DFT results

According to HSE, Gd<sub>2</sub>CuO<sub>4</sub> (I4/mmm) has a spin moment per Gd atom of 6.86 Bohr magnetons and a spin moment per Cu atom of 0.66 Bohr magnetons.
At the PBE0 level, GdSi (Pnma) shows a spin moment per Gd atom of 7.20 Bohr magnetons.